{"formula": "trigonal Ga2(BO3)F3", "sg": "P31c, no. 159", "xc": "r2SCAN", "total magnetization per formula unit [Bohr magnetons]": 0.00}
{"formula": "trigonal Li3MnAl2NbO7", "sg": "P3m1, no. 156", "xc": "r²SCAN+U", "total magnetization per formula unit [Bohr magnetons]": 0.00}
{"formula": "cubic Sc3ZnO", "sg": "Pm-3m, no. 221", "xc": "r2SCAN", "total magnetization per formula unit [Bohr magnetons]": 0.00}
{"formula": "hexagonal CeSH", "sg": "P63/mmc, no. 194", "xc": "PBEsol+SOC", "total magnetization per formula unit [Bohr magnetons]": 0.89}
{"formula": "tetragonal CoNiIn2", "sg": "P4/mmm, no. 123", "xc": "PBE", "remark": "another spin order may be lower", "total magnetization per formula unit [Bohr magnetons]": 0.59}
{"formula": "hexagonal GdZnGe", "sg": "P63/mmc, no. 194", "xc": "r2SCAN", "total magnetization per formula unit [Bohr magnetons]": 0.00}
{"formula": "tetragonal RbMnSb", "sg": "P4/nmm, no. 129", "xc": "DD-r²SCANH", "total magnetization per formula unit [Bohr magnetons]": 0.00}
{"formula": "Ir6CuBeGa4", "sg": "P4mm", "xc": "r2SCAN", "total magnetization per formula unit [Bohr magnetons]": 0.00}